Calculated properties

Formula & Symmetry & Case & Method & Remark & Result \\
\hline
Mg1 Te2 Zn1 & P-4m2 & Te-on-Zn antisite (Te_Zn), growth conditions giving the lowest defect formation energy & r2SCAN+rVV10 with HSE06 band edges & further charges may be stable & formation energy with Fermi level in mid gap 1.62 eV \\
tetragonal Ti5Si4(001) on top of monoclinic ZrO2(11-1) & - & - & r2SCAN+rVV10 & this method failed a lab check: work of separation & work of separation 1.70 J/m² \\
Al2 As2 Bi1 Ga1 & Cm & - & evGW0@r2SCAN & - & theoretical smallest direct gap 1.154 eV \\
rhombohedral GeTe(11-20)/cubic RbH(110) heterojunction & - & - & r2SCAN+rVV10 with HSE06 band edges & - & valence offset (film less substrate) 3.09 eV \\
C2 Mo1 Ti1 & P6_3/mmc & (20-23) slab & r2SCAN meta-GGA & - & surface energy 2.9 J/m2 \\
Al1 Au1 Ca1 Mg1 & C2/m & - & r2SCAN meta-GGA & - & quadrupole coupling size (Mg) 6.82 MHz; highest NQR line (Mg) 1.90 MHz; field gradient Vzz (Al) 1.60 ×10²¹ V/m²; field gradient's asymmetry (Al) 0.23; quadrupole coupling size (Al) 5.68 MHz; highest NQR line (Al) 1.69 MHz \\
Al1 Au1 S4 Sn1 & I-4 & - & HSE06 hybrid DFT & - & lowest optical phonon at the zone centre (negative if imaginary) 20.76 cm⁻¹ \\
Cu1 Ir1 Ni2 & P4/mmm & - & r2SCAN meta-GGA & - & mean spins with what they induce (Ni) 0.59 μB; mean spins with what they induce (Ir) 0.57 μB \\